According to r2SCAN shifted to the HSE06 gap, LiNbRhIn (F4̄3m, No. 216) has a refractive index at long wavelengths of 4.77, an electronic permittivity of 22.7, a refractive index at 589 nm of 7.17, an onset of direct absorption at 1 per μm of 1.47 eV, a computed onset above band gap of 0.37 eV and an onset of direct absorption at 10 per μm of 1.73 eV.

At the r2SCAN level, SrLaRh₂Al₄ (Amm2, No. 38) shows a volume of 21.2 Å³/atom.

According to optB86b-vdW, PdCu₂Ag₆ (Immm, No. 71) (remark: doubtful: it includes the strain energy of another functional's geometry) has an energy of mixing from PdCu8 and PdAg8 in the I4/mmm structure of 57.12 meV/atom.

According to HSE06, CuGe2As3 (Cc) has a computed band gap of 0.09 eV.

According to r2SCAN+rVV10, YBiIrSe₅ (Pm, No. 6) has a density of 7.20 g/cm³, an energy above competing phases of 61 meV/atom, a cohesive energy of 4.42 eV/atom and a states at Fermi level of 0.11 per eV per atom.

At the r2SCAN level, Ta4Nb3 (P6/mmm) shows a lattice constant a of 5.211 Å, a lattice constant c of 5.487 Å, a density of 12.90 g/cm³, a mean distance to the nearest neighbour of 2.712 Å, a shortest distance from Nb to its first shell of neighbours of 2.606 Å and a longest distance from Nb to its first shell of neighbours of 2.606 Å.

According to r2SCAN, Hf3CoCu2Al3 (P-62m) (remark: metallic, and in good metals electrons carry most of the heat) has a bulk over shear modulus of 1.86, a longitudinal sound speed of 5.20 km/s, a transverse sound speed of 2.91 km/s, a mean sound speed of 3.24 km/s, a Debye temperature of 385 K and a minimum lattice thermal conductivity of 0.98 W/(m K).

At the r2SCAN with HSE06 band edges level, the Oᵢ defect in Sr₄Ta₂O₉ (P6₃/m, No. 176) (remark: further charges may be stable) shows a zero phonon line (electron capture at charge -1) of 3.30 eV, a relaxation energy (electron capture at charge -1) of 1.60 eV, an emission peak if radiative (electron capture at charge -1) of 1.70 eV and an emission width at 300 K (electron capture at charge -1) of 0.79 eV.

At the r2SCAN + spin-orbit coupling level, HfPtGe (Pnma) (remark: The undoped crystal's own electrons and holes change the coefficient by 10 μV/K or more up to 10²⁰ per cm³ at 300 K, up to 10²¹ at 600 K and up to 10²¹ at 900 K, and the second set's often at heavier doping and lower temperature too. Those values, of which some even have their sign reversed, hang on the overlap, and on giving electrons and holes the same relaxation time. HSE06 gives these bands no gap) shows a undoped Seebeck coefficient with scattering by density of states (300 K) of -16 μV/K, a undoped Seebeck coefficient with scattering by density of states (600 K) of -33 μV/K and a undoped Seebeck coefficient with scattering by density of states (900 K) of -38 μV/K.

At the r2SCAN level, the 121Sb Mössbauer spectrum of Ta2VSb (Ama2) shows an isomer shift against InSb (Sb) of 3.71 mm/s, a quadrupole coupling (Sb) of 1.10 mm/s, a field gradient Vzz (Sb) of -2.51 ×10²¹ V/m² and a field gradient's asymmetry (Sb) of 0.83.

According to r2SCAN, AlHf₂O₃ (P1̄, No. 2) has a density of 9.12 g/cm³, an energy above competing phases of 75 meV/atom, a cohesive energy of 7.04 eV/atom and a states at Fermi level of 0.10 per eV per atom.

According to r2SCAN, Sc6Ge2PTe3 (C2/m) has a states at the Fermi level of 0.24 per eV per atom.